Simulation summary

Compound & Space group & Theory & Unit cell volume [Å³] & Number of atoms in the cell \\
\hline
purple plague (AuAl₂) & Fm3̄m, No. 225 & RPBE & 227.7 & 12 \\